First-principles data

| crystal | symmetry | method | volume [A^3/atom] |
|---|---|---|---|
| Hf3Si | Pm-3m | DFT-r2SCAN | 19.2 |